According to r²SCAN+rVV10 shifted to the HSE06 gap, monoclinic rubidium samarium holmium telluride (Rb₃Sm₂HoTe₆) (C2/m, #12) has a zero-frequency electronic refractive index of 2.48, a high-frequency dielectric constant of 6.14, an index of refraction at 589 nm of 2.78, a zero-frequency electronic birefringence Δn(0) of 0.162, a 589 nm birefringence of 0.298 and an absorption threshold for vertical transitions at α = 1 μm⁻¹ of 2.78 eV.